1. tetragonal SnIn12Mg3 (space group P4/mmm, No. 123): r2SCAN density of states at the Fermi level with spin-orbit coupling 0.40 per eV per atom
2. tetragonal Cu4ThSi3 (space group P4/mmm, No. 123): r2SCAN density of states at the Fermi level with spin-orbit coupling 0.25 per eV per atom
3. monoclinic PtPd6Ni2 (space group C2/m, No. 12): r2SCAN density of states at the Fermi level with spin-orbit coupling 0.91 per eV per atom
4. tetragonal RuBi2O6 (space group P4_2/mnm, No. 136): r2SCAN density of states at the Fermi level with spin-orbit coupling 0.23 per eV per atom
5. RhPt12Ga3 (space group P4/mmm): r2SCAN density of states at the Fermi level with spin-orbit coupling 0.82 per eV per atom
6. Hf2CuGe2 (space group C2/m): r2SCAN density of states at the Fermi level with spin-orbit coupling 0.38 per eV per atom
7. tetragonal Pd9ZrHf2 (space group P4/mmm, No. 123): r2SCAN density of states at the Fermi level with spin-orbit coupling 0.17 per eV per atom
8. monoclinic PdTa2Se6 (space group C2/m, No. 12): r2SCAN+rVV10 density of states at the Fermi level with spin-orbit coupling 0.15 per eV per atom
9. orthorhombic Ce2CsTe6 (space group Amm2, No. 38): r2SCAN+rVV10 density of states at the Fermi level with spin-orbit coupling 0.71 per eV per atom
10. CsRbTlSb (space group Imm2): r2SCAN+rVV10 density of states at the Fermi level with spin-orbit coupling 0.07 per eV per atom
11. monoclinic NpEuBa2O6 (space group P2_1/c, No. 14): r2SCAN density of states at the Fermi level with spin-orbit coupling 0.97 per eV per atom
12. trigonal Au3Rb9O2 (space group P-3m1, No. 164): r2SCAN density of states at the Fermi level with spin-orbit coupling 0.44 per eV per atom